Computed values

At the HSE06+D3 level, AsCl2Br in P1, triclinic shows a calculated energy gap of 4.15 eV. At the r²SCAN level, K3SrF5 in P4/nmm shows a calculated energy gap of 5.59 eV. According to HSE06, Sr2MgZrS5 in Cmc21, orthorhombic has a calculated energy gap of 2.08 eV. At the HSE06 level, MgAg2SnTe3Se in Cm (Cm order with 50% unlike pairs) shows a calculated energy gap of 0.79 eV.